Computed values

Crystal, Space group, Theory, Result
C8H4MnO4, P2/c, r²SCAN+rVV10, exfoliation energy per unit area 10.0 meV/Å²; E_exfoliation 8 meV/atom; ionisation energy of the monolayer 3.90 eV; electron affinity of the monolayer 1.97 eV; layer thickness between outermost atomic planes 13.11 angstrom
RhMn2Te6, #162, r²SCAN+rVV10, exfoliation energy per unit area 24.5 meV/Å²
AcPbO2Br, #107, r²SCAN+rVV10, exfoliation energy per unit area 28.3 meV/Å²; E_exfoliation 99 meV/atom; vacuum level difference between the two sides of the monolayer 1.81 eV; layer thickness between outermost atomic planes 4.07 angstrom
VBaP, #129, r²SCAN+rVV10, exfoliation energy per unit area 54.6 meV/Å²; E_exfoliation 137 meV/atom; monolayer DOS at EF 0.98 per eV per atom; single-layer work function Φ 3.11 eV; layer thickness between outermost atomic planes 6.17 angstrom
monoclinic GeAs, #12, r²SCAN+D4, "exfoliation energy per unit area 16.6 meV/Å²; monolayer ionization potential 5.503 eV; net magnetic moment per unit area of a freestanding monolayer 0 μB per nm²; calculated ΔE (lowest direct gap − fundamental gap, free-standing 1L) 0.10 eV; calculated band gap shift of the free-standing single layer relative to the bulk 1.11 eV"
GeSe, #63, r²SCAN+rVV10, exfoliation energy per unit area 28.0 meV/Å²; E_exfoliation 113 meV/atom; ionisation energy of the monolayer 4.44 eV; electron affinity of the monolayer 3.43 eV; layer thickness between outermost atomic planes 2.61 angstrom
Ge3Sb2O9, #176, r²SCAN+rVV10, exfoliation energy per unit area 44.5 meV/Å²
PbS, Pnma, r²SCAN+rVV10, exfoliation energy per unit area 29.6 meV/Å²; E_exfoliation 132 meV/atom; ionisation energy of the monolayer 4.61 eV